First-principles data

r2SCAN+rVV10 with HSE06 band edges run on rhombohedral Al2O3(01-12)/monoclinic ZnSiO3(110) interface finished: valence band offset Ev(film) − Ev(substrate) = 1.20 eV, conduction band offset Ec(film) − Ec(substrate) = 3.84 eV
r2SCAN+rVV10 with HSE06 band edges run on CaFe2O4-type SrY2O4(001)/α-CdP2(010) interface finished: valence band offset Ev(film) − Ev(substrate) = -2.08 eV, conduction band offset Ec(film) − Ec(substrate) = 1.11 eV
r2SCAN+rVV10 with HSE06 band edges run on rhombohedral CdCN2(01-12)/cubic Ar(100) interface finished: valence band offset Ev(film) − Ev(substrate) = 5.30 eV, conduction band offset Ec(film) − Ec(substrate) = -1.51 eV
r2SCAN+rVV10 with HSE06 band edges run on hexagonal CaTa4O11(10-12)/cubic GeTe(110) interface finished: valence band offset Ev(film) − Ev(substrate) = -4.12 eV, conduction band offset Ec(film) − Ec(substrate) = 0.56 eV
r2SCAN+rVV10 with HSE06 band edges run on cubic RbH(100)/cubic SrS(100) interface, coincidence cell 2 finished: valence band offset Ev(film) − Ev(substrate) = -0.872 eV, conduction band offset Ec(film) − Ec(substrate) = -0.387 eV
r2SCAN+rVV10 with HSE06 band edges run on monoclinic As2Te3(201)/orthorhombic Sc2S3(001) interface finished: valence band offset Ev(film) − Ev(substrate) = 0.62 eV, conduction band offset Ec(film) − Ec(substrate) = -0.65 eV
r2SCAN+rVV10 with HSE06 band edges run on I41/amd ZrSiO4(110) on P63/mmc BaAgP(10-10) finished: valence band offset Ev(film) − Ev(substrate) = -5.15 eV, conduction band offset Ec(film) − Ec(substrate) = 0.61 eV
r2SCAN+rVV10 with HSE06 band edges run on scheelite-type CaZnF4(112)/monoclinic NdCuS2(001) interface (remark: 4f levels left out) finished: valence band offset Ev(film) − Ev(substrate) = -4.55 eV, conduction band offset Ec(film) − Ec(substrate) = 1.20 eV
r2SCAN+rVV10 with HSE06 band edges run on R3c BiAlO3(11-20) on Fm-3m CaF2(110) finished: valence band offset Ev(film) − Ev(substrate) = 2.94 eV
r2SCAN+rVV10 with HSE06 band edges run on monoclinic SrGa4O7(001)/cubic Ag2O(110) interface finished: valence band offset Ev(film) − Ev(substrate) = -1.84 eV, conduction band offset Ec(film) − Ec(substrate) = 1.50 eV
r2SCAN+rVV10 with HSE06 band edges run on cubic ZnS(100)/cubic MnSe(100) interface finished: valence band offset Ev(film) − Ev(substrate) = -1.12 eV, conduction band offset Ec(film) − Ec(substrate) = 0.0889 eV
r2SCAN+rVV10 with HSE06 band edges run on trigonal CuScS2(11-20)/orthorhombic BaAu2P4(011) interface finished: valence band offset Ev(film) − Ev(substrate) = -0.483 eV, conduction band offset Ec(film) − Ec(substrate) = 0.599 eV
r2SCAN+rVV10 with HSE06 band edges run on rhombohedral AlF3(01-12)/SiO2(001) [P41212] interface finished: valence band offset Ev(film) − Ev(substrate) = -1.87 eV, conduction band offset Ec(film) − Ec(substrate) = 1.32 eV
r2SCAN+rVV10 with HSE06 band edges run on P63/mmc BN(0001) on F-43m AlSb(110) finished: valence band offset Ev(film) − Ev(substrate) = -1.72 eV, conduction band offset Ec(film) − Ec(substrate) = 2.25 eV
r2SCAN+rVV10 with HSE06 band edges run on trigonal AgScSe2(10-12)/monoclinic HfS3(001) interface finished: valence band offset Ev(film) − Ev(substrate) = 1.76 eV, conduction band offset Ec(film) − Ec(substrate) = 1.17 eV
r2SCAN+rVV10 with HSE06 band edges run on cubic GeTe(110)/SiO2(100) [P41212] interface finished: valence band offset Ev(film) − Ev(substrate) = 4.52 eV, conduction band offset Ec(film) − Ec(substrate) = -2.75 eV